{"compound": "indium gallium telluride InGaTe₂", "space_group": "#166", "method": "r2SCAN+D4", "computed band gap [eV]": 0.00}